First-principles data

SrBePaN3 (P21/m) was studied in HSE06, where its theoretical band gap equals 3.1 eV. Within r2SCAN with HSE06 band edges, a F dopant on an O site in MgP₂O₆ (C2/c, no. 15) (Wyckoff position 8f (0.03, 0.38, 0.4), at the chemical potential limit most favorable to the defect) is found to have a formation energy with Fermi level at valence band top (charge +1) of -2.78 eV, a formation energy with Fermi level at valence band top (charge 0) of 2.42 eV and a formation energy with Fermi level at valence band top (charge -1) of 7.11 eV. Within r2SCAN, the barium gadolinium palladium oxide BaGd₂PdO₅ (P4/mbm, no. 127) is found to have a highest mode slope of 5.8 cm-1/GPa, a highest mode Gruneisen parameter of 1.18, a least Gruneisen parameter of modes from 50 cm-1 of 0.63 and a bulk modulus of 141 GPa. the manganese iron germanide Mn₃FeGe₄ (R3, no. 146) (double counting: fixed, bands: pbesol, kelvin: 300) was studied in PBEsol+DMFT at 300 K with a fixed double counting, where its magnetic ions' share of the states at the poorer edge of the gap by DMFT, taken as 0 if there is no gap or a wide band sets it equals 0.00 %. Within r2SCAN+rVV10 shifted to the HSE06 gap, C4H12N10O8 (P-1) is found to have a theoretical onset above band gap of 0.16 eV, an onset of direct absorption at 10 per μm of 2.72 eV, a direct absorption at 589 nm of 0.00 per μm and an efficiency of an ideal solar cell 0.5 μm thick by direct absorption of 7.0 %. CuPuCl6 (C2/m) was studied in r2SCAN+U+rVV10, where its sizes of spin moments (with spin-orbit coupling, Cu) equals 0.58 μB, its sizes of spin moments (with spin-orbit coupling, Pu) equals 3.69 μB and its net spin moment (with spin-orbit coupling) equals 2.86 μB per formula unit. Within r2SCAN, RbC₄O₂N₂H₃S (C2/m, no. 12) is found to have an electron Frohlich coupling of 6.79, a hole Frohlich coupling of 6.45 and a mean longitudinal polar phonon of 30 meV. Within r2SCAN, a (112̄0) slab of zinc indium gallium oxide Zn₂InGaO₅ (P6₃/mmc, no. 194) (top layer Zn₂InGaO₅, then Zn₂InGaO₅, from the bulk band edges) is found to have a surface electron affinity of 4.4 eV. Ga2SeS (R3m) was studied in HSE06+D3, where its theoretical least direct gap equals 2.16 eV, its theoretical band gap with spin-orbit coupling equals 1.98 eV, its density equals 4.66 g/cm³ and its energy above competing phases equals 11 meV/atom. the lead cerium bromide PbCeBr₆ (R3̄, no. 148) was studied in r2SCAN+rVV10, where its energy of formation equals -1.5 eV per atom. Within r2SCAN, Bi₂LaO₄I (P4/mmm, no. 123) is found to have an energy above hull of 0.0 meV/atom, a cohesive energy of 4.69 eV/atom, a density of 7.89 g/cm³ and a formation energy with spin-orbit coupling of -1.939 eV/atom. Within PET-MAD-S 1.6 (machine-learned potential), BaZnMgTe3 (Cmcm) is found to have a lowest optical phonon at the zone centre (negative if imaginary) of -58.90 cm⁻¹. Within r2SCAN, a dilute Si solute in L12 Ni3Pt (Pm-3m) (remark: it replaces Ni) is found to have a heat of solution at saturation of 0.30 eV and a change of volume of 0.6 Å³ per solute atom. Within r2SCAN+rVV10, MgSbS2Cl (C2/m) is found to have a mean Bader basin volume (Mg) of 5.6 Å³, a mean Bader basin volume (Sb) of 21.8 Å³, a mean Bader basin volume (S) of 26.8 Å³ and a mean Bader basin volume (Cl) of 30.4 Å³. Conduction-band electrons in cesium lithium aluminum fluoride Cs₂LiAl₃F₁₂ (R3̄m, no. 166) was studied in HSE06 + SOC, where its highest power factor over relaxation time (300 K) equals 3.0 ×10¹⁰ W/(m K² s), its highest power factor over relaxation time (600 K) equals 8.2 ×10¹⁰ W/(m K² s) and its highest power factor over relaxation time (900 K) equals 15 ×10¹⁰ W/(m K² s). intermetallic VGa (Cmcm, no. 63) (biaxially strained by +1.5% in the (001) plane) was studied in r2SCAN, where its lowest optical phonon at the zone centre (negative if imaginary) equals -52.57 cm⁻¹. TlInS2 (R-3m) was studied in r2SCAN + SOC (remark: The undoped crystal's own electrons and holes change the coefficient by 10 μV/K or more up to 10¹⁸ per cm³ at 900 K, and the second set's often at heavier doping and lower temperature too. Those values hang on the gap, and on giving electrons and holes the same relaxation time. r2SCAN usually makes a gap too narrow. HSE06 gives these bands a gap of 1.21 eV), where its undoped Seebeck coefficient (600 K) equals -160 μV/K and its undoped Seebeck coefficient (900 K) equals -121 μV/K. A neutral Ga vacancy (site 2 of 2) in In2Ga2Al3P7 (R3m) (42-atom cell) was studied in r2SCAN, where its mean outward shift of the defect site's first shell of neighbours equals -0.018 Å and its largest shift of a host atom equals 0.091 Å. intermetallic AgIrZn₂ (I4̄m2, no. 119) was studied in LDA, where its volume equals 14 Å³ per atom. Within HSE06+BSE, YGeTaO₆ (P312, no. 149) is found to have a binding energy of the lowest direct exciton of 0.602 eV, an energy of the lowest bright exciton of 4.673 eV, a reflectance at 589 nm of 13.46 % and a refractive index at 589 nm of 2.159. A (203̄) slab of lithium titanium oxide LiTi₃O₆ (C2/m, no. 12) was studied in r2SCAN, where its surface energy equals 0.8 J/m². the sodium copper mercury chloride Na₂CuHgCl₆ (P1, no. 1) was studied in r2SCAN+rVV10, where its distance to the next valence band of its spin equals 0.16 eV. YSeO3F (P21/m) (-0.75% uniaxial strain along [100]) was studied in PBEsol, where its lowest optical phonon at the zone centre (negative if imaginary) equals 49.90 cm⁻¹, its mean electronic relative permittivity equals 3.038 and its long-wavelength refractive index (mean over directions) equals 1.743. Within r2SCAN+rVV10 with HSE06 band edges, a Se dopant on a Te site in Bi₃SbTe₆ (R3̄m, no. 166) (Wyckoff site 3a, (x, y, z) = (0, 0, 0), atomic chemical potentials minimizing the defect formation energy) is found to have a formation energy with Fermi level at valence band top (charge -2) of 2.26 eV.